First-principles data

[fully quasi-harmonic phonons in HSE06+D3 (with r²SCAN's k-mesh correction)] AlSiS (R-3m): mean linear thermal expansivity at T = 300 K from fully quasi-harmonic HSE06 phonons = 4.6 ppm/K